Crystal & Symmetry & Theory & Result \\
\hline
tetragonal NbS4Sc & I-4 & r2SCAN+D3(BJ) & cell volume V 323.9 Å³; number of atoms in the cell 12 \\
K2NaRhH6 & P-3m1 & MS1 & unit cell volume 167.7 Å³; number of atoms in the cell 10 \\
tetragonal Co5MnP & P4/mmm & MACE-MPA-0 (machine-learned potential) & cell volume (7 atoms) 78.11 Å³ \\
perovskite CrO3Tl & - & r2SCAN+U & cell volume (Z = 4) 221.8 Å³; volume per atom 11.09 Å³ \\
monoclinic B6MoTa3W2 & C2 & DFT (r2SCAN) & cell volume (Z = 2) 258.1 Å³ \\
tetragonal FeMnSe2 & P-4m2 & r2SCAN+D3(BJ) & unit cell volume 73.81 Å³; number of formula units Z 1 \\
triclinic Cs2Hg3S8Sn2 & P-1 & r2SCAN+D3(BJ)-ATM & cell volume V 443.0 Å³; number of formula units Z 1 \\
monoclinic GaNaO6Si2 & C2/c & DFT (r2SCAN) & cell volume V (40 atoms) 418.0 Å³; volume per atom 10.45 Å³ \\